DFT results

## orthorhombic NaAg6Al6 (Immm)
r²SCAN results
net magnetization: 0.0 μ_B/atom